{"formula": "BaF8In2", "sg": "C2/m, no. 12", "case": "300 K", "xc": "r2SCAN", "wavenumber below which modes carry 50% of the heat in a polycrystal with 100 nm grains [cm-1]": 74, "wavenumber below which modes carry 90% of the heat in a polycrystal with 100 nm grains [cm-1]": 222}
{"formula": "MnPt7Si2", "sg": "I4/mmm, no. 139", "xc": "r2SCAN", "DOS at the Fermi level (SOC included) [per eV per atom]": 0.40, "cohesive energy with SOC [eV per atom]": 5.50}